Computed values

formula; symmetry; case; method; remark; result
Sn3WO6; C2/c; gap: HSE06, wavelength: 405, thickness: 500; r2SCAN with spin-orbit coupling, by independent particles and with the shift to HSE06's gap; -; "variation of the optical absorption onset with polarisation (SOC included) 0.13 eV; optical absorption coefficient at 405 nm including spin-orbit coupling 10.57 per μm; maximum theoretical photovoltaic efficiency of a 500 nm thick absorber layer including spin-orbit coupling 8.6 %; high-frequency dielectric constant in the independent-particle approximation with spin-orbit coupling 5.63"
YScNiIr; F-43m; -; r2SCAN; -; "interband contribution to ε2 at 0.5 eV 35; interband contribution to ε2 at 0.75 eV 50; interband contribution to ε2 at 1 eV 32; interband contribution to ε2 at 1.25 eV 18; interband contribution to ε2 at 1.5 eV 12; interband contribution to ε2 at 2 eV 9.1"
chalcopyrite LiAlTe2; -; (110) surface, against: water; r2SCAN+rVV10; -; "E_vac − E_VBM (semilocal DFT) 5.86 eV; depth of the conduction band minimum below the vacuum level in semilocal DFT 3.33 eV"
TbCo9Si4; I4/mcm; -; r2SCAN; -; "ρ × λ (worst axis) 31.8 ×10⁻¹⁶ Ω m²; transport spin polarization Pt 98 %"
Hf3Cu2Ga4; Cm; -; r2SCAN; -; ρ × λ (worst axis) 24.7 ×10⁻¹⁶ Ω m²
BaAcAlTe4; P21/m; -; r2SCAN+rVV10; -; "shortest Al–Te bond length 2.59 angstrom; shortest Ac–Te bond length 3.34 angstrom; shortest Ba–Te bond length 3.45 angstrom"
CoTaTe5; Cmcm; -; r2SCAN+rVV10; -; "reflectance dip wavelength 510 nm; reflectivity at the bottom of the spectral dip 39 %"
BiMgAuTe3; P21/m; -; r2SCAN+rVV10; -; "rigidity modulus 14.5 GPa; modulus of elasticity 38.1 GPa; Poisson coefficient 0.32; calculated density 7.66 g/cm3; bulk modulus −V(∂P/∂V) 34.0 GPa"
CS2; Cmce; at 1.5 GPa; HSE06+D3; -; electron effective mass 0.84 m0
TiAuAl2; P4/mmm; -; vdW-DF3-opt1; -; average volume per atom 15.6 Å^3/atom
NaLaCu2As2; P-3m1; -; r2SCAN; -; average volume per atom 20.6 Å^3/atom
ordered Sr2Ge0.5Si0.5; R-3m; -; LAK; -; "calculated density 3.31 g/cm3; signed distance to the hull of all other phases (positive above) 0 meV per atom"
MoHg7As6P7; R3; -; r2SCAN+rVV10; -; "calculated density 7.24 g/cm3; signed distance to the hull of all other phases (positive above) 227 meV per atom; cohesive energy per atom 2.46 eV per atom"
Y5Ir4Pd; P4/mmm; -; r2SCAN; -; "rigidity modulus 37.9 GPa; modulus of elasticity 104 GPa; Poisson coefficient 0.37; calculated density 10.8 g/cm3; bulk modulus −V(∂P/∂V) 128 GPa"
K3Sm(PO4)2; P21/m; vacancy on the Sm sublattice (V_Sm); r2SCAN with HSE06 band edges; "further charges may be stable; By its imaginary polar vibration the perfect crystal would distort at 0 K, and these numbers are for the undistorted form"; full width at half maximum of the emission band at 300 K for electron capture at charge -2 0.84 eV
CoGeTe; Pbca; interstitial H; r2SCAN with HSE06 band edges; -; "(+/0) defect level above the top of the valence band 0.78 eV; donor ionization energy (+/0) 0.01 eV"
Rb2CO3; P21/c; holes; HSE06 + SOC; The holes are so heavy that they may hop rather than move in bands, which the calculation assumes; "S (600 K, doping 1e+18 cm⁻³) 816 μV K⁻¹; S (600 K, doping 1e+19 cm⁻³) 618 μV K⁻¹; S (600 K, doping 1e+20 cm⁻³) 419 μV K⁻¹; S (600 K, doping 1e+21 cm⁻³) 218 μV K⁻¹"
ZrNbC2; R-3m; -; PBEsol; -; magnetization M 0.00 Bohr magnetons per atom
MgNiO2; I41/amd; -; HSE06; not the ground state; softest optical mode frequency at q = 0 (negative if unstable) 202.8 cm-1
Mn5Ir; C2/m; -; r2SCAN; -; D(EF) 0.60 per eV per atom
NH4Mg(HSO4)(SO4)·2H2O; P-1; -; r2SCAN+rVV10; -; "energy above hull (E_hull) 0.0 meV per atom; cohesive energy per atom 4.07 eV per atom; calculated density 2.18 g/cm3"
α-Al2O3; -; Zn dopant on an Al site (Zn_Al); HSE06; further charges may be stable; "0–0 transition energy for electron capture starting from charge state 0 7.03 eV; lattice reorganization energy λ (e⁻ capture, initial q = 0) 0.81 eV; average phonon energy for electron capture in charge state 0 85 meV; lower bound on the Huang–Rhys factor S for electron capture in charge state 0 9.5; classical NMP barrier (e⁻ capture, initial charge state 0) 11.89 eV; luminescence band maximum for radiative capture of an electron by the defect with charge 0 6.22 eV"
Sc6Ru5Zn; Immm; -; r2SCAN; -; "interband contribution to ε2 at 0.5 eV 66; interband contribution to ε2 at 0.75 eV 48; interband contribution to ε2 at 1 eV 35; interband contribution to ε2 at 1.25 eV 22; interband contribution to ε2 at 1.5 eV 15; interband contribution to ε2 at 2 eV 14"
ordered InAs0.2Sb0.8; Cm; (010) surface, 4.6 Å thin film; HISS+SOC; -; calculated direct gap Eg,dir 2.075 eV
VSe3; P21/m; -; r2SCAN+rVV10; -; average volume per atom 20.2 Å^3/atom
Ca3Ni4Si4N3; I4/mmm; -; r2SCAN; -; "ħω_p (intraband, unscreened) 2.64 eV; minimum unscreened ħω_p over polarizations 1.40 eV; position of the lowest plasmon resonance 15.60 eV; total solar absorptance of an opaque surface 55 %; visible transmittance T_vis at a film thickness of 10 nm 51 %; bandwidth of hyperbolic dispersion 0.00 eV"
Rb2HoGaI6; R-3; -; r2SCAN+rVV10 shifted to the HSE06 gap; 4f levels left out; "E_onset (direct absorption, α = 1/μm) 3.36 eV; calculated onset–gap separation (E_onset − E_gap) 0.00 eV; E_onset (direct absorption, α = 10/μm) 3.60 eV; α_dir(589 nm) 0.00 per μm; maximum theoretical PV efficiency for a 0.5-micrometer-thick absorber (direct absorption only) 1.9 %"
rhombohedral CsGeI3(11-20) on top of cubic BaSnO3(110); -; -; r2SCAN+rVV10; -; "work of separation (WoS) 0.372 J/m^2; minimum interfacial distance 3.07 angstrom; interface dipole Δ -0.254 eV"
C16H18O6; P-1; -; r2SCAN+rVV10 shifted to the HSE06 gap; -; "calculated onset–gap separation (E_onset − E_gap) 0.20 eV; E_onset (direct absorption, α = 10/μm) 3.27 eV; α_dir(589 nm) 0.00 per μm"
film of cubic BeSe(110) on orthorhombic BaTiO3(100), fit 2; -; -; r2SCAN+rVV10 with HSE06 band edges; -; "valence-band edge of BeSe above that of BaTiO3 2.06 eV; conduction-band edge of BeSe above that of BaTiO3 1.88 eV"
Th3AsN3; R-3; -; r2SCAN; -; "rigidity modulus 50 GPa; modulus of elasticity 129 GPa"
CeEuN2; R-3m; -; r2SCAN; -; D(EF) 0.76 per eV per atom